hexagonal cadmium selenide, biaxial ε_∥ = -3%, (0001) plane
functional: GGA-PBEsol
remark: without LO-TO splitting
top optical phonon: 190 cm⁻¹